Q: What does r²SCAN give for SmNiP (space group P63/mmc)?
A: The unit cell volume is 212.4 Å³ and the number of formula units Z is 4.

Task: estimate the r²SCAN result for Mg15PdGa32O64 (space group C2/m).
Answer: unit cell volume (224 atoms) 2278 Å³

Task: estimate the r2SCAN+U result for GaVMoF6 (space group R3m).
Answer: unit cell volume (hexagonal axes) 424.2 Å³ and number of atoms in the cell 27

Q: What does LDA give for PrPt (space group Pnma)?
A: The unit cell volume is 185.9 Å³ and the number of formula units Z is 4.

Task: estimate the PBEsol+D3(BJ) result for stannite copper zinc germanium sulfide.
Answer: unit cell volume (Z = 2) 286.0 Å³

Q: What does MACE-MPA-0 (machine-learned potential) give for Zn3In (space group I4/mmm)?
A: The unit cell volume (16 atoms) is 290.3 Å³ and the volume per atom is 18.15 Å³.

Q: What does rVV10 give for BaSn2I6 (space group R-3m)?
A: The unit cell volume (hexagonal axes, Z = 3) is 1193 Å³ and the volume per atom is 44.20 Å³.

Task: estimate the r²SCAN result for UZr5C6 (space group C2/m).
Answer: unit cell volume (Z = 2) 323.3 Å³

Task: estimate the GFN1-xTB (tight binding) result for HfTiV2N4 (space group Pmm2).
Answer: unit cell volume (8 atoms) 69.01 Å³

Q: What does GGA-PBEsol give for TiVO3 (space group R3c)?
A: The unit cell volume (hexagonal axes, 30 atoms) is 300.0 Å³ and the volume per atom is 9.999 Å³.

Task: estimate the SevenNet-0 (machine-learned potential) result for Tl2TeCl6 (space group Fm-3m).
Answer: unit cell volume (Z = 4) 1121 Å³

Q: What does PET-OMat-S+D3(BJ) (machine-learned potential) give for alpha-cesium tin iodide?
A: The unit cell volume (Z = 1) is 238.4 Å³.

Q: What does GGA-PBE give for Zr4VSi3 (space group I4/mcm)?
A: The unit cell volume is 566.1 Å³ and the number of atoms in the cell is 32.

Task: estimate the GGA-PBEsol result for AgAuAl (space group Fmm2).
Answer: unit cell volume 192.9 Å³ and number of formula units Z 4

Task: estimate the r²SCAN result for CsRb3Hg2F4 (space group P4mm).
Answer: unit cell volume 259.3 Å³ and number of atoms in the cell 10

Task: estimate the r²SCAN result for Fe3Pd2Au (space group C2/m).
Answer: unit cell volume (24 atoms) 340.6 Å³

Q: What does GGA-PBEsol give for Ga2AsCl (space group Pmn21)?
A: The unit cell volume (8 atoms) is 167.8 Å³ and the volume per atom is 20.98 Å³.

Q: What does PET-OMAD-S (machine-learned potential) give for KH (space group Fm-3m)?
A: The unit cell volume is 176.2 Å³ and the number of atoms in the cell is 8.

Task: estimate the GGA-PBEsol result for C11b Ti2Pd.
Answer: unit cell volume 93.08 Å³ and number of formula units Z 2

Task: estimate the GGA-PBEsol result for Pd3MgO6 (space group Cmmm).
Answer: unit cell volume (20 atoms) 217.2 Å³

Task: estimate the MACE-MPA-0 (machine-learned potential) result for EuOF (space group R-3m).
Answer: unit cell volume (hexagonal axes, 18 atoms) 263.5 Å³

Task: estimate the GGA-PBEsol result for Cd4TeS3 (space group Cm).
Answer: unit cell volume 431.3 Å³ and number of atoms in the cell 16

Q: What does r²SCAN give for SrTa3Au (space group Pmma)?
A: The unit cell volume (80 atoms) is 1901 Å³.

Task: estimate the GGA-PBE result for TlBi (space group P4/mmm).
Answer: unit cell volume 64.78 Å³, number of atoms in the cell 2 and volume per atom 32.39 Å³

Task: estimate the GGA-PBE result for GeS (space group F-43m).
Answer: unit cell volume (Z = 4) 226.5 Å³

Q: What does HSE06 give for BaTa2S6 (space group C2/m)?
A: The unit cell volume (18 atoms) is 485.2 Å³ and the volume per atom is 26.96 Å³.

Task: estimate the r²SCAN result for Li2MgAu3 (space group P-3m1).
Answer: unit cell volume (6 atoms) 94.86 Å³ and volume per atom 15.81 Å³

Task: estimate the PET-OMat-S (machine-learned potential) result for Ca2Cu3AlSn4 (space group P-4m2).
Answer: unit cell volume 221.1 Å³ and number of formula units Z 1

Task: estimate the rev-vdW-DF2 result for P4S5 (tetraphosphorus pentasulfide) (space group P21/m).
Answer: unit cell volume 404.7 Å³, number of atoms in the cell 18 and volume per atom 22.49 Å³

Task: estimate the r²SCAN result for A15 Ti3Hg (space group Pm-3n).
Answer: unit cell volume 138.8 Å³ and number of atoms in the cell 8

Q: What does SevenNet-0+D3(BJ) (machine-learned potential) give for ScBiGa2O6 (space group R3)?
A: The unit cell volume (hexagonal axes, 30 atoms) is 343.9 Å³.

Q: What does GGA-PBEsol give for AlScIrPt (space group F-43m)?
A: The unit cell volume (16 atoms) is 244.2 Å³ and the volume per atom is 15.26 Å³.